Simulation summary

compound; symmetry; functional; electronic heat capacity coefficient γ [mJ/(mol K²)]
Al₂Mn; P4/mmm; PBEsol+DMFT; 18.921